According to r²SCAN, HfNb8 [C2/m] has an absorption of a small sphere in water (400 to 700 nm) of 14 μm²/μm³ and an absorption of a small sphere in water (700 to 1350 nm) of 3.7 μm²/μm³. According to r²SCAN, VNiSi [Pnma] has a states at the Fermi level of 0.24 per eV per atom. At the r²SCAN + SOC level, electrons as charge carriers in NaSb [P2_1/c] (remark: The undoped crystal's own electrons and holes change the coefficient by 10 μV/K or more up to 10¹⁸ per cm³ at 600 K and up to 10¹⁹ at 900 K, and the second set's often at heavier doping and lower temperature too. Those values hang on the gap, and on giving electrons and holes the same relaxation time. r2SCAN usually makes a gap too narrow. HSE06 gives these bands a gap of 0.89 eV) shows a highest power factor over relaxation time (with a coefficient of at least 100 microvolt per K, 300 K) of 5.0 ×10¹⁰ W/(m K² s). At the r²SCAN+U level, Sr3CrTi2O9 [C2/m] shows an elastic constant (C46) of -0.1 GPa. According to r²SCAN shifted to the HSE06 gap + SOC, InI2Br [P1] has a refractive index at 589 nm (at 54° from c) of 2.33, a refractive index at 589 nm (at 25° from a) of 2.40 and a refractive index at 589 nm (at 36° from b) of 2.41. At the HSE level, In on Si's site next to interstitial F in diamond cubic Si [Fd-3m] shows a net spin moment (charge 0) of 0 μB. At the r²SCAN level, Li3CuTe2 [Ibam] shows a nearest neighbours (Cu–Te) of 2.70 Å and a nearest neighbours (Li–Te) of 2.74 Å. According to HSE06+BSE, Li2BaTiO4 [I-42m] (+1.5% uniaxial strain along [001], other dimensions held) has a binding energy of the lowest direct exciton of 1.590 eV, an energy of the lowest bright exciton of 4.883 eV and a refractive index at 589 nm with excitons of 2.017. According to r²SCAN with HSE06 band edges, a V_Ga center in Cu3In2GaSe6 [C2] has a transition level above valence band (-1/-2) of 0.34 eV, a transition level below conduction band (-1/-2) of 0.61 eV, a transition level above valence band (-2/-3) of 0.60 eV and a transition level below conduction band (-2/-3) of 0.35 eV. According to r²SCAN+rVV10, RbAgH3(101) surface [I4/mmm] has a surface energy of 0.4 J/m2. At the r²SCAN level, Mg6Ga2Al [C2/m] shows an elastic constant (C11) of 75.4 GPa, an elastic constant (C12) of 37.5 GPa, an elastic constant (C13) of 34.2 GPa, an elastic constant (C22) of 75.6 GPa, an elastic constant (C23) of 34.7 GPa and an elastic constant (C33) of 79.2 GPa. At the r²SCAN+rVV10 level, Ba4In2Se2S5 [P4/mbm] (remark: without LO-TO splitting) shows a highest zone-center phonon frequency of 364 cm-1. At the r²SCAN level, Sr3Nb2O7 [I4/mmm] shows a bulk modulus of 158 GPa. At the r²SCAN level, Sr2FeAuP2 [P-6m2] (remark: not the ground state; doubtful; without LO-TO splitting) shows a highest zone-center phonon frequency of 260 cm-1. According to r²SCAN, La8PdSn2 [C2/m] has a colour CIELAB (L*) of 79, a colour CIELAB (a*) of 0.00, a colour CIELAB (b*) of 3 and a colour CIELAB (C*) of 3. At the r²SCAN level, La2Pt4AgSb3 [P-4m2] shows an electrons per atom (filled shells, La 5d) of 2.1, a band centre from the Fermi level (filled shells, La 5d) of -2.65 eV, an electrons per atom (filled shells, La 4f) of 0.2, a band centre from the Fermi level (filled shells, La 4f) of -1.97 eV, an electrons per atom (filled shells, Pt 5d) of 9.1 and a band centre from the Fermi level (filled shells, Pt 5d) of -3.52 eV. At the r²SCAN+rVV10 level, La4CSe2S [P2/m] shows a field gradient Vzz (C) of 0.15 ×10²¹ V/m², a field gradient's asymmetry (C) of 0.82, a field gradient Vzz (S) of -0.39 ×10²¹ V/m², a field gradient's asymmetry (S) of 0.24, a quadrupole coupling size (S) of 0.657 MHz and a highest NQR line (S) of 0.332 MHz. According to r²SCAN, Ba8AgGa2 [C2/m] has a mean spins within spheres (Ga) of 0.04 μB. According to r²SCAN-L, KTaO3 [Pm-3m] (-1% biaxial strain in the (110) plane) has a mean electron effective mass of 0.42 m_e. Measurements on unstrained KTaO3 (perovskite, Pm-3m) find an electron mass of 0.8 m_e (density-of-states, Seebeck coefficient). At the PBE0 level, the Sr_Hf–Ga_Hf pair in ordered Hf0.5Zr0.5O2 [Pc] (an ordered alloy) shows a binding energy (positive if they attract) (Ga_Hf(-1) + Sr_Hf(-2) → Ga_Hf–Sr_Hf(-3)) of 0.06 eV. At the r²SCAN level, CdHfN2 [P3m1] shows a volume of 14 Å³/atom. At the HSE level, YMg3P3 [P6_3/mmc] shows an electronic permittivity of 7.84, a refractive index of 2.80, a birefringence of 0.054, a reflectance below the gap of 0.224 and an electronic polarisability of 25.8 Å³ per formula unit. At the r²SCAN level, langasite-type Sr3Ga3TaSi2O14 (at 300 K) shows a cubic forces at classical thermal displacements percent of harmonic of 15, a four phonon percent of heat carrying phonons scattering of 14 and a tunnelling percent of conductivity of 27. According to r²SCAN, Li2NpZrO6 [R3] has a net magnetic moment of 0.0 μB/atom. At the r²SCAN level, MgCuAu2 [Fm-3m] shows a plasma frequency of 8.67 eV, a rms Fermi velocity of 12.9 ×10⁵ m/s and a resistivity times mean free path of 8.52 ×10⁻¹⁶ Ω m². At the r²SCAN+U level, Sr3MnAsF5 [R-3m] shows a largest atomic moment of 3.98 μB, a magnetisation of 0.00 T and a lead of parallel spins over the best other order of -84 meV per magnetic atom. According to r²SCAN, LiRaH3 [Pm-3m] has an energy above hull of 0.0 meV/atom, a cohesive energy of 2.57 eV/atom, a density of 5.63 g/cm³ and a formation energy with spin-orbit coupling of -0.561 eV/atom. According to r²SCAN+U, CaVP2O7 [P-1] (at 600 K) has a frequency below which heat is carried (50%) of 76 cm-1 and a frequency below which heat is carried (90%) of 319 cm-1. According to HSE06 + SOC, hole transport in SrCaTeSe [R3m] has a Seebeck coefficient at 900 K (doping 1e+18 per cm³) of 581 μV/K, a Seebeck coefficient at 900 K (doping 1e+19 per cm³) of 386 μV/K, a Seebeck coefficient at 900 K (doping 1e+20 per cm³) of 209 μV/K and a Seebeck coefficient at 900 K (doping 1e+21 per cm³) of 85 μV/K. According to r²SCAN+U, Co3O3(PO4) [R3m] has a net magnetic moment of 0.0 μB/atom. At the r²SCAN, harmonic level, HfZn [Pm-3m] shows a lowest optical phonon at Γ (negative if imaginary) by r2SCAN of 168 cm⁻¹, a highest phonon at Γ without the LO shift by r2SCAN of 168 cm⁻¹, a lowest phonon among the waves that double the cell (negative if imaginary) by r2SCAN of 67 cm⁻¹, a most imaginary phonon (negative, or 0 if there is none) by r2SCAN of 0 cm⁻¹, a top of the phonon spectrum by r2SCAN of 218 cm⁻¹ and a mean phonon frequency by r2SCAN of 134 cm⁻¹. At the r²SCAN+rVV10 level, a film of TiSi2(010) [Cmcm] on SiO2(110) [I-42d] shows a shortest distance across of 1.90 Å and an interface dipole of -2.39 eV.